Simulation summary

[DFT (r2SCAN)] Be4CuPt (space group F-43m, No. 216): unit cell volume (Z = 4) = 225.4 Å³
[DFT (r2SCAN)] CdRh24Co23As24 (space group Pm, No. 6): unit cell volume (Z = 1) = 943.2 Å³
[DFT (r2SCAN)] MgTi2O2(PO4)2 (space group P21/c): unit cell volume = 346.5 Å³, number of atoms in the cell = 30
[DFT (r2SCAN)] Co2RbAs2 (space group I4/mmm, No. 139): unit cell volume (10 atoms) = 202.1 Å³
[rev-vdW-DF2] Zr2TaSe6 (space group R-3): unit cell volume (hexagonal axes) = 642.1 Å³, number of atoms in the cell = 27
[DFT (r2SCAN)] BaY2CuO5 (Y211) (space group Pnma, No. 62): unit cell volume (Z = 4) = 492.5 Å³
[PET-OMat-S+D3(BJ) (machine-learned potential)] Mg3ZnO4 (space group R-3m): unit cell volume (hexagonal axes) = 227.9 Å³, number of atoms in the cell = 24
[rigid-ion Morse (force field)] FeCaLiO3 (space group C2, No. 5): unit cell volume = 128.5 Å³, number of formula units Z = 2
[DFT (r2SCAN)] ZrLi4S4 (space group C2/m, No. 12): unit cell volume (18 atoms) = 346.3 Å³
[AM05] calcite-type gallium borate: unit cell volume (hexagonal axes, Z = 6) = 261.7 Å³, volume per atom = 8.722 Å³
[DFT (PBE)] TaTlS3 (space group Pnma, No. 62): unit cell volume = 490.8 Å³, number of formula units Z = 4, volume per atom = 24.54 Å³
[r2SCAN+rVV10] Cu3InBi2 (space group Cmcm): unit cell volume = 480.2 Å³, number of formula units Z = 4
[DFT (r2SCAN)] Ir2Rh7Ni2 (space group P-1, No. 2): unit cell volume = 146.6 Å³, number of formula units Z = 1, volume per atom = 13.33 Å³
[DFT (PBEsol)] HfTi2C3 (space group P-3m1): unit cell volume = 153.3 Å³, number of formula units Z = 2, volume per atom = 12.78 Å³
[DFT (r2SCAN)] GaInAlBAs4 (space group Pm, No. 6): unit cell volume = 172.7 Å³, number of formula units Z = 1
[PBE+D3(BJ)] β-indium monoselenide: unit cell volume = 233.9 Å³, number of formula units Z = 4, volume per atom = 29.23 Å³
[PET-OMAD-S (machine-learned potential)] TaY3O7 (space group Cmcm, No. 63): unit cell volume (44 atoms) = 570.5 Å³
[vdW-DF2] Fe2BP3O12 (space group P63/m, No. 176): unit cell volume = 439.6 Å³, number of formula units Z = 2, volume per atom = 12.21 Å³
[AM05] Li3SbO4 (lithium orthoantimonate) (space group C2/m, No. 12): unit cell volume = 154.2 Å³, number of formula units Z = 2
[PET-OMAD-S (machine-learned potential)] In3PAsSb (space group Pm, No. 6): unit cell volume = 350.1 Å³, number of formula units Z = 2
[SevenNet-0 (machine-learned potential)] MoPbF6 (space group R-3, No. 148): unit cell volume (hexagonal axes) = 463.3 Å³, number of atoms in the cell = 24
[DFT (r2SCAN)] IrLiF6 (space group R-3m, No. 166): unit cell volume (hexagonal axes, Z = 3) = 305.7 Å³
[DFT (PBEsol)] C2GeSi5 (space group Pmm2): unit cell volume = 120.7 Å³, number of formula units Z = 1, volume per atom = 15.09 Å³
[hybrid DFT (HSE06)] ZnMgS2 (space group P-4m2, No. 115): unit cell volume = 85.44 Å³, number of formula units Z = 1, volume per atom = 21.36 Å³
[vdW-DF-cx] AgBa2LiP2 (space group P-6m2, No. 187): unit cell volume (Z = 1) = 152.8 Å³
[PET-OMat-S (machine-learned potential)] Ga2Cd2Ag2TeSe5 (space group P1, No. 1): unit cell volume = 338.6 Å³, number of formula units Z = 1
[HSEsol] Mg4Cu8Ge4Te15Se (space group Cm, No. 8): unit cell volume = 1750 Å³, number of formula units Z = 2
[HSEsol] rock-salt hafnium nitride (space group Fm-3m, No. 225): unit cell volume (8 atoms) = 90.56 Å³, volume per atom = 11.32 Å³
[DFT (r2SCAN)] HfInYS4 (space group Cmcm, No. 63): unit cell volume = 714.0 Å³, number of formula units Z = 4
[SevenNet-0 (machine-learned potential)] cubic perovskite strontium ferrate(IV): unit cell volume = 59.97 Å³, number of formula units Z = 1
[GFN1-xTB (tight binding)] SiGe (space group R3m): unit cell volume (hexagonal axes) = 967.8 Å³, number of formula units Z = 21
[PET-OMAD-S (machine-learned potential)] Ge3SnTe4 (space group P4/mmm, No. 123): unit cell volume (8 atoms) = 216.1 Å³